Task: estimate the SevenNet-l3i5 (machine-learned potential) result for cubic SnTiSrBaO6 [F-43m, #216].
Answer: unit cell volume (40 atoms) 539.7 Å³ and volume per atom 13.49 Å³

Q: What does r2SCAN meta-GGA give for monoclinic InZn3KO5 [P21/m, #11]?
A: The unit cell volume (Z = 2) is 249.6 Å³.

Task: estimate the MACE-MPA-0 (machine-learned potential) result for triclinic Cu2SrSiSSe3 [P1, #1].
Answer: cell volume V (Z = 1) 182.6 Å³

Q: What does GFN1-xTB (tight binding) give for TiSSe [Cm]?
A: The cell volume V (24 atoms) is 469.9 Å³.

Task: estimate the HSE06 hybrid DFT result for monoclinic TaSrBr7 [P21/m, #11].
Answer: unit cell volume (Z = 2) 763.0 Å³

Task: estimate the MACE-MPA-0 (machine-learned potential) result for rutile PbO2.
Answer: cell volume V 89.18 Å³, number of formula units Z 2 and volume per atom 14.86 Å³

Task: estimate the BEEF-vdW result for tetragonal AlGaRh2Fe2Ti2 [P-4m2, #115].
Answer: volume of the conventional unit cell 106.9 Å³ and number of formula units Z 1

Task: estimate the r2SCAN meta-GGA result for In3Al2As2Sb3 [Cm].
Answer: cell volume 599.3 Å³ and number of atoms in the cell 20

Q: What does r2SCAN meta-GGA give for orthorhombic WNbC [Pmn21, #31]?
A: The unit cell volume is 78.75 Å³ and the number of formula units Z is 2.

Q: What does r2SCAN meta-GGA give for hexagonal ZrBe3N3 [P-6m2, #187]?
A: The unit cell volume (7 atoms) is 58.87 Å³ and the volume per atom is 8.410 Å³.

Task: estimate the r2SCAN meta-GGA result for Mn3Ge [I4mm].
Answer: cell volume V (8 atoms) 110.2 Å³

Q: What does r2SCAN+rVV10 give for tetragonal AgPrSb2 [P4/nmm, #129]?
A: The unit cell volume is 205.9 Å³ and the number of formula units Z is 2.

Q: What does MACE-MPA-0 (machine-learned potential) give for rhombohedral TiKSe2 [R3m, #160]?
A: The cell volume V (hexagonal axes) is 293.2 Å³ and the number of atoms in the cell is 12.

Task: estimate the PBE+D3(BJ) result for CsRbAs2O4 [Pmc21].
Answer: unit cell volume (16 atoms) 333.9 Å³ and volume per atom 20.87 Å³

Task: estimate the DFT (PBE) result for orthorhombic AgNa2Sb [Cmcm, #63].
Answer: unit-cell volume 429.6 Å³ and number of atoms in the cell 16

Task: estimate the r2SCAN+rVV10 result for SrYAgSe3 [P21/m].
Answer: volume of the conventional unit cell (Z = 2) 311.3 Å³